| Crystal | Symmetry | Case | Theory | Remark | Result |
|---|---|---|---|---|---|
| BaAlGeF | #129 | - | r²SCAN + SOC | The undoped crystal's own electrons and holes change the coefficient by 10 μV/K or more up to 10²⁰ per cm³ at 300 K, up to 10²¹ at 600 K and up to 10²¹ at 900 K, and the second set's often at heavier doping and lower temperature too. Those values hang on the overlap, and on giving electrons and holes the same relaxation time. r2SCAN can close a real gap. HSE06 gives these bands no gap | undoped Seebeck coefficient (a, 300 K) 19 μV/K; undoped Seebeck coefficient (a, 600 K) 33 μV/K; undoped Seebeck coefficient (a, 900 K) 34 μV/K |
| ScNbO4 | Pnc2 | Cl on O's site, site 4c at 0.19 0.21 0.29 | r²SCAN with HSE06 band edges | further charges may be stable | zero phonon line (hole capture at charge 0) 4.08 eV; relaxation energy (hole capture at charge 0) 0.81 eV; mean phonon energy (hole capture at charge 0) 79 meV; lower bound on the Huang Rhys factor (hole capture at charge 0) 10.4; classical barrier to nonradiative capture (hole capture at charge 0) 3.28 eV; emission peak if radiative (hole capture at charge 0) 3.27 eV |
| Y2CrPt4Ge3 | #115 | - | r²SCAN | - | resistivity times mean free path along worst axis 48.0 ×10⁻¹⁶ Ω m² |
| MgMn5O8 | #119 | evaluated at temperature T = 300 K | r²SCAN+U | - | frequency below which heat is carried (50%) 77 cm-1; frequency below which heat is carried (90%) 257 cm-1 |
| CaAu2SnGe | #129 | - | r²SCAN | - | mean Bader basin volume (Ca) 15.0 Å³; mean Bader basin volume (Au) 26.7 Å³; mean Bader basin volume (Sn) 23.9 Å³; mean Bader basin volume (Ge) 18.8 Å³ |
| Co2Fe3W(PO4)6 | #146 | - | HSE | - | sizes of the largest moments within atomic spheres (Fe) 4.06 μB; sizes of the largest moments within atomic spheres (Co) 2.69 μB; sizes of the largest moments within atomic spheres (W) 0.43 μB |
| K3Bi3UTe8 | #166 | - | r²SCAN+rVV10 | - | quadrupole coupling size (Bi) 87.2 MHz; highest NQR line (Bi) 13.9 MHz |
| TiPt2Al | Fm-3m | - | PET-OMat-S (machine-learned potential) | - | formation energy -0.9 eV per atom |
| CaCuO2 | #65 | - | r²SCAN | - | highest phonon frequency 600 cm-1; highest longitudinal phonon frequency at gamma 594 cm-1; mean phonon frequency 297 cm-1; Debye temperature of the mean phonon frequency 570 K; widest phonon gap 0 cm-1; zero point energy 55.3 meV/atom |
| CsCl-type RuSi | Pm-3m | - | r²SCAN | - | mean Bader charge (Ru) -0.77 e; mean Bader charge (Si) 0.77 e |
| V2O2BrCl | #25 | - | HSE | - | calculated band gap 2.8 eV |
| FePd4(121) surface | #87 | - | r²SCAN | - | work function 4.9 eV |
| BaY3F11 | Pmma | - | r²SCAN | - | nearest neighbours (Y–F) 2.17 Å; nearest neighbours (Ba–F) 2.41 Å |
| ZrNbRh6 | #194 | - | r²SCAN | - | reflectance (450 nm) 62 %; reflectance (550 nm) 59 %; reflectance (633 nm) 57 %; reflectance (650 nm) 55 % |
| C2GeSi5 | #156 | - | HSE | - | calculated band gap 0.0 eV |
| ZrNb3Sn2C2 | P3m1 | - | r²SCAN | - | mean Bader charge (Zr) 1.55 e; mean Bader charge (Nb) 1.28 e; mean Bader charge (Sn) -0.74 e; mean Bader charge (C) -1.95 e |
| La2CoGaSb | #123 | - | GGA-PBEsol | without LO-TO splitting | highest zone-center phonon frequency 365 cm⁻¹ |
| Hf3ZrNb2N6 | #187 | - | GGA-PBEsol | - | density of states within about 0.4 eV of the Fermi level 0.335 states/eV per atom |
| Pt2Cu3 | #166 | - | r²SCAN | - | calculated band gap with spin-orbit coupling 0.00 eV |
| Cs2Ni3VF12 | #166 | - | r²SCAN+U | - | energy above hull 33 meV/atom; density 4.33 g/cm³ |
| GaAl2N2P | #156 | - | r²SCAN+D3(BJ) | - | formation energy -0.7 eV per atom |
| thortveitite-type In2Ge2O7 | #12 | Ge(3d) photoemission peak, reference: germanium, in space group 227 | r²SCAN | - | binding energy from the valence band top 28.29 eV; binding energy shift -1.07 eV; initial state part of the shift -2.21 eV; screening part of the shift 1.14 eV |
| CoPt2Ni5 | #139 | +1.5% [001] uniaxial strain | LDA | - | density of states within about 0.2 eV of the Fermi level 1.454 states/eV per atom; spin polarisation near the Fermi level -63.59 %; largest spin moment on one atom 1.812 μB |
| C4H7N3O2 | #14 | - | r²SCAN+rVV10 | - | nearest neighbours (H–O) 0.97 Å; nearest neighbours (H–N) 1.02 Å; nearest neighbours (C–H) 1.08 Å; nearest neighbours (C–O) 1.26 Å; nearest neighbours (C–N) 1.33 Å |